Computed values

| Crystal | Symmetry | Method | Average interband ε2 from 800 to 2500 nm | Average C_abs/V of a small sphere in water (λ = 700–1350 nm) [μm² per μm³] | Average C_abs/V of a small sphere in water (λ = 400–700 nm) [μm² per μm³] |
|---|---|---|---|---|---|
| Zr3AlN | Cmcm | DFT-r2SCAN | 21.3 | 6.1 | 15.8 |